Simulation summary

antiperovskite Mn3InC (Pm-3m) by r²SCAN+rVV10 (remark: doubtful) -> volume of the conventional unit cell 66.82 Å³, number of formula units Z 1
KLaO2 (P63/mmc) by r²SCAN -> cell volume (Z = 2) 149.4 Å³
Ni2Co3RuSi4 (Pmm2, orthorhombic) by SevenNet-0 (machine-learned potential) -> conventional cell volume (10 atoms) 122.2 Å³
SnSi2 (I4_1/amd, tetragonal) by GGA-PBEsol -> unit-cell volume (12 atoms) 292.8 Å³
TaO(AsO4) (P21/c) by r²SCAN -> cell volume V (28 atoms) 431.2 Å³
B2 iron monoaluminide by SCAN -> conventional cell volume 23.11 Å³, number of formula units Z 1
KLaUS4 (Imma, orthorhombic) by r²SCAN+rVV10 -> unit cell volume (Z = 4) 878.6 Å³
YZr2Zn (P4mm, tetragonal) by PET-OMat-S (machine-learned potential) -> volume of the unit cell (Z = 1) 92.05 Å³
Lu4P2O3 (P-6m2, hexagonal) by GGA-PBE -> conventional cell volume (9 atoms) 155.0 Å³, volume per atom 17.22 Å³
DyNiSb (F-43m, cubic) by AM05 -> unit-cell volume (Z = 4) 244.4 Å³
HfNbC2 (P4/mmm, tetragonal) by GGA-PBE -> unit cell volume 47.41 Å³, number of formula units Z 1
titanium(II) selenide (TiSe) (Pnma, orthorhombic) by GGA-PBEsol -> unit cell volume (Z = 4) 134.8 Å³, volume per atom 16.85 Å³
MgCd2Zn3O6 (P3m1, trigonal) by r²SCAN -> conventional cell volume (12 atoms) 158.3 Å³, volume per atom 13.19 Å³
TiTaRuNi3 (R3m, rhombohedral) by r²SCAN -> unit cell volume (hexagonal axes, 18 atoms) 236.5 Å³, volume per atom 13.14 Å³
RhAg5Au3 (Imm2, orthorhombic) by GGA-PBEsol -> cell volume 296.3 Å³, number of atoms in the cell 18
LiCu3AgZn4 (Imm2) by GGA-PBEsol -> conventional cell volume 234.5 Å³, number of atoms in the cell 18
IrRhCuSi (F-43m) by DFT-LDA -> cell volume V 197.0 Å³, number of atoms in the cell 16
MgTa2N3 (P63/mcm) by r²SCAN -> volume of the conventional unit cell (Z = 4) 245.0 Å³, volume per atom 10.21 Å³
NiAu3 (I4/mmm, tetragonal) by r²SCAN+rVV10 -> unit cell volume 124.4 Å³, number of atoms in the cell 8
AuO (P4_2/mmc, tetragonal) by HSE -> volume of the conventional unit cell (4 atoms) 60.28 Å³, volume per atom 15.07 Å³
LiHfIrSn (F-43m, cubic) by r²SCAN -> unit-cell volume 265.2 Å³, number of formula units Z 4
lead zirconate titanate 50/50 (Pb2ZrTiO6) (Pmm2, orthorhombic) by DFT-LDA -> conventional cell volume (10 atoms) 131.6 Å³
TiRh2 (P2/m, monoclinic) by HISS -> cell volume V (Z = 2) 83.54 Å³
ordered Zr0.5Ti0.5O2 (Pnc2, orthorhombic) by rigid-ion Morse (force field) -> unit-cell volume (12 atoms) 138.6 Å³
La5P4As (Immm, orthorhombic) by HSE -> volume of the conventional unit cell 560.2 Å³, number of formula units Z 2, volume per atom 28.01 Å³
Nb3SnC (Cmcm, orthorhombic) by MS-B86bl -> unit cell volume 323.5 Å³, number of formula units Z 4
PrPt2 (Fd-3m) by GGA-PBE -> unit cell volume (24 atoms) 480.7 Å³
BeGeN2 (I-42d, tetragonal) by GGA-PBEsol -> volume of the unit cell 147.1 Å³, number of formula units Z 4
Mg6In5Bi (Cmmm, orthorhombic) by r²SCAN -> unit cell volume 563.0 Å³, number of formula units Z 2
CsHSO4 (P21/c) by GGA-PBEsol -> unit cell volume (Z = 4) 452.8 Å³
ZrMn2 (R-3m, rhombohedral) by r²SCAN -> unit-cell volume (hexagonal axes) 298.1 Å³, number of atoms in the cell 18
Pb2SnSSe2 (I4/mmm, tetragonal) by MACE-MPA-0 (machine-learned potential) -> unit cell volume 343.0 Å³, number of formula units Z 2